{"compound": "Ca₂Fe₃B₅", "space_group": "No. 5", "method": "r²SCAN", "3d-projected electron count per Fe site in the occupied bands": 6.9, "band center ε_3d − E_F of occupied Fe states [eV]": -2.36, "2p-projected electron count per B site in the occupied bands": 2.7, "band center ε_2p − E_F of occupied B states [eV]": -3.85}
{"compound": "Fr₂AmF₈", "space_group": "No. 139", "method": "r²SCAN", "average Bader charge of Fr [e]": 0.98, "average Bader charge of Am [e]": 2.92, "average Bader charge of F [e]": -0.61}